1. MnHgSe2 (space group R-3m): r2SCAN+rVV10 net magnetic moment 3.0 μB per formula unit
2. EuBiO2Br2 (space group P4mm): r2SCAN+rVV10 (remark: the magnetic order is undecided) magnetic moment 6.0 μB per formula unit
3. Al2AgBr8 (space group C2/m): r2SCAN+rVV10 total spin moment 0.00 μB/formula unit
4. InSc6Bi17O36 (space group P1): r2SCANh net moment 0.00 μB/formula unit
5. ThYTe4I (space group Pmm2): r2SCAN+rVV10 magnetic moment 0.00 μB/formula unit
6. BiRb2Cs (space group P6_3mc): r2SCAN+rVV10 total magnetic moment per formula unit 0.00 μB
7. Al2MnBO6 (space group P2_1): r2SCAN+U net magnetic moment 0.00 μB per formula unit
8. SnHgNa2S4 (space group I-4): r2SCAN+rVV10 net moment per formula unit 0.00 μB
9. rocksaline MoMgN2: PBE total spin moment 0.00 μB per formula unit
10. VMnBa2O6 (space group Pmm2): r2SCAN (remark: another spin order may be lower) net moment per formula unit 4.0 μB
11. ZrCo3B (space group Pm-3m): r2SCAN net magnetic moment 0.00 μB/formula unit
12. calcite-type VBO3 (space group R-3c): r2SCAN+U net moment 2.0 μB/formula unit